{"formula": "InBN2", "sg": "P-4m2", "xc": "DFT (PBEsol)", "lowest optical phonon at the zone centre (negative if imaginary) [cm⁻¹]": 246.1}
{"formula": "hexagonal Ga3K2Se4", "sg": "P-6m2, hexagonal", "xc": "r2SCAN+rVV10", "lowest optical vibration at Γ [cm⁻¹]": 30, "highest vibration at Γ, with the longitudinal shift [cm⁻¹]": 290}
{"formula": "monoclinic AsPS3", "sg": "P21/c, monoclinic", "case": "two-dimensional structure, 4 monolayers", "xc": "PET-OMat-S+D3(BJ) (machine-learned potential)", "cleavage energy [J/m2]": 0.36}
{"formula": "trigonal Y8P3I8", "sg": "P-3m1, trigonal", "xc": "r2SCAN+rVV10", "volume [Å³/atom]": 31.7}
{"formula": "rhombohedral AlYO3", "sg": "R-3c, rhombohedral", "xc": "DFT (PBE)", "theoretical band gap [eV]": 5.12}
{"formula": "rhombohedral MnNi2GeO6", "sg": "R3, rhombohedral", "xc": "PET-OMat, quasi-harmonic to first order (on a structure that the potential relaxed and DFT didn't)", "mean linear thermal expansion at 300 K by a learned potential [10⁻⁶/K]": 7.6, "mean linear thermal expansion from 300 to 1000 K by a learned potential [10⁻⁶/K]": 9.4, "mean Grüneisen parameter at 300 K by a learned potential": 1.23, "thermal expansion along a at 300 K by a learned potential [10⁻⁶/K]": 9.4, "thermal expansion along b at 300 K by a learned potential [10⁻⁶/K]": 9.4, "thermal expansion along c at 300 K by a learned potential [10⁻⁶/K]": 4.1}
{"formula": "monoclinic TiSrGeO5", "sg": "P21/c, monoclinic", "case": "neutral vacancy on the O sublattice (site 3 of 5), 32-atom supercell, elemental reference states", "xc": "MACE-MPA-0 (machine-learned potential)", "defect formation energy [eV]": 3.84}
{"formula": "rhombohedral NbAlC", "sg": "R3m, rhombohedral", "xc": "DFT (PBEsol)", "resistivity times mean free path, ρλ (mean over directions) [10⁻¹⁶ Ω m²]": 19.44, "resistivity times mean free path, ρλ (in the basal plane) [10⁻¹⁶ Ω m²]": 17.39, "resistivity times mean free path, ρλ (along c) [10⁻¹⁶ Ω m²]": 25.41, "Poisson's ratio (Hill average)": 0.213, "longitudinal speed of sound in a polycrystal [km/s]": 7.973, "transverse speed of sound in a polycrystal [km/s]": 4.815}
{"formula": "tetragonal Al2AsSb", "sg": "P-4m2, tetragonal", "case": "(001) biaxial strain, ε = +2%", "xc": "rSCAN", "theoretical band gap [eV]": 0.97}
{"formula": "Sb6Se2Te7", "sg": "C2/m", "case": "sheet, 2 layers", "xc": "DFT (LDA)", "surface electron affinity [eV]": 4.71}
{"formula": "rhombohedral Pb2LiRbTe3", "sg": "R3m, rhombohedral", "xc": "r2SCAN+rVV10", "volume [Å³/atom]": 34.4}
{"formula": "BaSrTiO4", "sg": "I4mm", "xc": "hybrid DFT (HSE06)", "energy of formation [eV/atom]": -3.11, "lab value": "BaSrTiO4 (phase not stated): formation enthalpy -2276.1 kJ/mol, or -3.37 eV/atom"}
{"formula": "delta-TaN", "xc": "DFT (PBE)", "density [g/cm³]": 15.03, "energy above competing phases [meV/atom]": 336, "cohesive energy [eV/atom]": 7.54, "states at Fermi level [per eV per atom]": 0.38, "lab value": "density 15.6 g/cm³ (δ, fcc); TaN (hexagonal, P-62m): cohesive energy 7.8 eV per atom (atomization enthalpy at 298 K, thermochemical cycle)"}
{"formula": "orthorhombic WRb2S4", "sg": "Pnma, orthorhombic", "xc": "DFT (r2SCAN)", "electronic permittivity": 3.93}
{"formula": "monoclinic K2S2O7", "sg": "C2, monoclinic", "xc": "DFT (r2SCAN)", "density [g/cm³]": 2.33, "energy above competing phases [meV/atom]": 23, "cohesive energy [eV/atom]": 4.28, "lab value": "K2S2O7 (monoclinic, C2/c): density 2.512 g/cm³"}
{"formula": "wurtzite CdSe", "xc": "GW (G0W0@PBE)", "theoretical band gap [eV]": 1.33, "lab value": "band gap 1.74 eV (α, 298 K)"}
{"formula": "orthorhombic PtRb2S2", "sg": "Immm, orthorhombic", "case": "temperature: 300, bands: hse06, carriers: holes, doping: 19", "xc": "strained cells' stresses (r2SCAN)", "longitudinal modulus, as AMSET was given it [GPa]": 65}
{"formula": "orthorhombic K2SiP2", "sg": "Ibam, orthorhombic", "xc": "DFT (r2SCAN)", "density [g/cm³]": 2.06, "cohesive energy [eV/atom]": 3.24}
{"formula": "cubic BiK2IO6", "sg": "Fm-3m, cubic", "xc": "DFT (PBE)", "theoretical band gap [eV]": 0.97}
{"formula": "A15 OsNb3", "sg": "Pm-3n, cubic", "xc": "revPBE", "density of states within about 0.2 eV of the Fermi level [states/eV per atom]": 0.671}
{"formula": "orthorhombic Tc4CH", "sg": "Cmcm, orthorhombic", "xc": "DFT (r2SCAN)", "volume [Å³/atom]": 11.1}
{"formula": "Ba2FeSnO6", "sg": "I4/mmm", "xc": "r2SCAN+U", "largest atomic moment [μB]": 3.54, "magnetisation [T]": 0.35, "size of the spin polarisation at Fermi level [%]": 100, "lead of parallel spins over the best other order [meV per magnetic atom]": 26}
{"formula": "cubic CuLiH3", "sg": "Pm-3m, cubic", "xc": "isotropic Eliashberg theory in PBEsol", "superconducting temperature by isotropic Eliashberg theory [K]": 20.3}
{"formula": "cubic W2VNb", "sg": "Fm-3m, cubic", "xc": "DFT (r2SCAN)", "bulk modulus [GPa]": 248}